Simulation summary

Within DFT (r2SCAN), Sr3Ru2O7 (Ccce) is found to have a rigidity modulus of 60 GPa.

CaLa2AlO (P4/mmm) was studied in DFT (r2SCAN), where its rigidity modulus equals 41.1 GPa, its Young's modulus (Y) equals 102 GPa, its Poisson ratio (ν) equals 0.24, its crystallographic density D_x equals 4.88 g cm⁻³, its hydrostatic bulk modulus equals 64.9 GPa and its A_U equals 0.23.

Within r2SCAN+U+rVV10, MoAs2O7 (P21/c) is found to have a rigidity modulus of 18.7 GPa, a Young's modulus (Y) of 46.5 GPa, a Poisson ratio (ν) of 0.25, a crystallographic density D_x of 4.27 g cm⁻³, a hydrostatic bulk modulus of 29.3 GPa and an A_U of 2.4.

CaHfS3 (Pnma) was studied in r2SCAN+rVV10, where its rigidity modulus equals 46 GPa and its Young's modulus (Y) equals 115 GPa.

Within DFT (r2SCAN), SrAg6P2 (P4/mmm) is found to have a rigidity modulus of 29.8 GPa, a Young's modulus (Y) of 79.8 GPa, a Poisson ratio (ν) of 0.34, a crystallographic density D_x of 7.84 g cm⁻³, a hydrostatic bulk modulus of 83.5 GPa and an A_U of 0.18.

YFe3Si2 (P63/mmc) was studied in DFT (r2SCAN), where its rigidity modulus equals 78.2 GPa, its Young's modulus (Y) equals 194 GPa, its Poisson ratio (ν) equals 0.24, its crystallographic density D_x equals 5.78 g cm⁻³, its hydrostatic bulk modulus equals 121 GPa and its A_U equals 0.17.

CrRuO4 (I41md) was studied in r2SCAN+U, where its rigidity modulus equals 90 GPa and its Young's modulus (Y) equals 238 GPa.

Within DFT (r2SCAN), Mg3CrRu2 (I-4m2) is found to have a rigidity modulus of 43 GPa and a Young's modulus (Y) of 109 GPa.

Cu2NiSnSe4 (C2) was studied in DFT (r2SCAN), where its rigidity modulus equals 23.9 GPa, its Young's modulus (Y) equals 63.7 GPa, its Poisson ratio (ν) equals 0.33, its crystallographic density D_x equals 5.79 g cm⁻³, its hydrostatic bulk modulus equals 63.3 GPa and its A_U equals 1.0.

Within r2SCAN+U, Li5Cu6(P2O7)4 (P-1) is found to have a rigidity modulus of 44 GPa and a Young's modulus (Y) of 112 GPa.

Within r2SCAN+rVV10, BiScS2 (P1) is found to have a rigidity modulus of 18.1 GPa, a Young's modulus (Y) of 48.0 GPa, a Poisson ratio (ν) of 0.33, a crystallographic density D_x of 5.26 g cm⁻³, a hydrostatic bulk modulus of 45.8 GPa and an A_U of 5.8.

AgSn2Sb3 (P-3m1) was studied in DFT (r2SCAN), where its rigidity modulus equals 22 GPa and its Young's modulus (Y) equals 59 GPa.

Within r2SCAN+U, CaMnGeO4 (Pnma) is found to have a rigidity modulus of 46 GPa and a Young's modulus (Y) of 120 GPa.

Mg4Pt7Ge6 (Im-3m) was studied in DFT (r2SCAN), where its rigidity modulus equals 65.7 GPa, its Young's modulus (Y) equals 171 GPa, its Poisson ratio (ν) equals 0.30, its crystallographic density D_x equals 11.4 g cm⁻³, its hydrostatic bulk modulus equals 145 GPa and its A_U equals 0.00.

Sr2Mg3Zn (R-3m) was studied in DFT (r2SCAN), where its rigidity modulus equals 17.6 GPa, its Young's modulus (Y) equals 44.1 GPa, its Poisson ratio (ν) equals 0.25, its crystallographic density D_x equals 3.00 g cm⁻³, its hydrostatic bulk modulus equals 29.2 GPa and its A_U equals 0.47.

Within r2SCAN+U, NaGdTi2O6 (Pmc21) is found to have a rigidity modulus of 88 GPa and a Young's modulus (Y) of 225 GPa.

Within DFT (r2SCAN), NaCl-type promethium nitride is found to have a rigidity modulus of 108.3 GPa and a Young's modulus (Y) of 263 GPa.

Ca2InN2 (C2/m) was studied in DFT (r2SCAN), where its rigidity modulus equals 47.0 GPa, its Young's modulus (Y) equals 116 GPa, its Poisson ratio (ν) equals 0.24, its crystallographic density D_x equals 4.26 g cm⁻³, its hydrostatic bulk modulus equals 69.1 GPa and its A_U equals 0.59.

BaHfOS2 (P4/mmm) was studied in DFT (r2SCAN), where its rigidity modulus equals 64.1 GPa, its Young's modulus (Y) equals 159 GPa, its Poisson ratio (ν) equals 0.24, its crystallographic density D_x equals 6.15 g cm⁻³, its hydrostatic bulk modulus equals 97.8 GPa and its A_U equals 0.59.

CsRbTl2Br8 (I-4) was studied in r2SCAN+rVV10, where its rigidity modulus equals 3.5 GPa, its Young's modulus (Y) equals 9.7 GPa, its Poisson ratio (ν) equals 0.37, its crystallographic density D_x equals 4.51 g cm⁻³, its hydrostatic bulk modulus equals 12.7 GPa and its A_U equals 3.3.

Within DFT (r2SCAN), BaLaPt2 (P4/mmm) is found to have a rigidity modulus of 20.9 GPa, a Young's modulus (Y) of 56.7 GPa, a Poisson ratio (ν) of 0.35, a crystallographic density D_x of 10.5 g cm⁻³, a hydrostatic bulk modulus of 65.1 GPa and an A_U of 1.1.

Within r2SCAN+rVV10, Ba8Rh3S (R-3m) is found to have a rigidity modulus of 6.5 GPa, a Young's modulus (Y) of 16.9 GPa, a Poisson ratio (ν) of 0.29, a crystallographic density D_x of 4.64 g cm⁻³, a hydrostatic bulk modulus of 11.6 GPa and an A_U of 1.9.

Within DFT (r2SCAN), LiHg2InTe4 (I-4) is found to have a rigidity modulus of 13 GPa and a Young's modulus (Y) of 34 GPa.

Mg2CrPt9 (P4/mmm) was studied in DFT (r2SCAN), where its rigidity modulus equals 89.9 GPa, its Young's modulus (Y) equals 237 GPa, its Poisson ratio (ν) equals 0.32, its crystallographic density D_x equals 17.1 g cm⁻³, its hydrostatic bulk modulus equals 213 GPa and its A_U equals 0.35.